First-principles data

formula	space group	theory	result
Y5MgAu6	Immm	r²SCAN	orbital-resolved DOS at E$_{F}$ for Y 4d (eV⁻¹ per Y atom) 0.73; orbital-resolved DOS at E$_{F}$ for Au 5d (eV⁻¹ per Au atom) 0.078
ZrTaRu$_{2}$	Fm-3m	r²SCAN	orbital-resolved DOS at E$_{F}$ for Zr 4d (eV⁻¹ per Zr atom) 0.46; orbital-resolved DOS at E$_{F}$ for Ta 5d (eV⁻¹ per Ta atom) 0.73; orbital-resolved DOS at E$_{F}$ for Ru 4d (eV⁻¹ per Ru atom) 0.78
Pt$_{3}$InO$_{6}$	Cmmm	r²SCAN	orbital-resolved DOS at E$_{F}$ for Pt 5d (eV⁻¹ per Pt atom) 0.50; orbital-resolved DOS at E$_{F}$ for In 5s (eV⁻¹ per In atom) 0.007; orbital-resolved DOS at E$_{F}$ for In 5p (eV⁻¹ per In atom) 0.030; orbital-resolved DOS at E$_{F}$ for O 2p (eV⁻¹ per O atom) 0.15
Ti$_{4}$Mn$_{3}$Ru	Pmmm	r²SCAN	orbital-resolved DOS at E$_{F}$ for Ti 3d (eV⁻¹ per Ti atom) 0.46; orbital-resolved DOS at E$_{F}$ for Mn 3d (eV⁻¹ per Mn atom) 0.77; orbital-resolved DOS at E$_{F}$ for Ru 4d (eV⁻¹ per Ru atom) 0.15
Ni$_{4}$AuIn	F-43m	r²SCAN	orbital-resolved DOS at E$_{F}$ for Ni 3d (eV⁻¹ per Ni atom) 0.92; orbital-resolved DOS at E$_{F}$ for Au 5d (eV⁻¹ per Au atom) 0.10; orbital-resolved DOS at E$_{F}$ for In 5s (eV⁻¹ per In atom) 0.12; orbital-resolved DOS at E$_{F}$ for In 5p (eV⁻¹ per In atom) 0.19
Y$_{2}$PdIn	P4/mmm	r²SCAN	orbital-resolved DOS at E$_{F}$ for Y 4d (eV⁻¹ per Y atom) 0.57; orbital-resolved DOS at E$_{F}$ for Pd 4d (eV⁻¹ per Pd atom) 0.19; orbital-resolved DOS at E$_{F}$ for In 5s (eV⁻¹ per In atom) 0.031; orbital-resolved DOS at E$_{F}$ for In 5p (eV⁻¹ per In atom) 0.39
NbAsSe$_{3}$	Pnma	r2SCAN+rVV10	orbital-resolved DOS at E$_{F}$ for Nb 4d (eV⁻¹ per Nb atom) 1.20; orbital-resolved DOS at E$_{F}$ for As 4s (eV⁻¹ per As atom) 0.009; orbital-resolved DOS at E$_{F}$ for As 4p (eV⁻¹ per As atom) 0.079; orbital-resolved DOS at E$_{F}$ for Se 4p (eV⁻¹ per Se atom) 0.11
LaPt2CuZn	I-4m2	r²SCAN	orbital-resolved DOS at E$_{F}$ for La 5d (eV⁻¹ per La atom) 0.57; orbital-resolved DOS at E$_{F}$ for La 4f (eV⁻¹ per La atom) 0.065; orbital-resolved DOS at E$_{F}$ for Pt 5d (eV⁻¹ per Pt atom) 0.24; orbital-resolved DOS at E$_{F}$ for Cu 3d (eV⁻¹ per Cu atom) 0.14; orbital-resolved DOS at E$_{F}$ for Zn 3d (eV⁻¹ per Zn atom) 0.010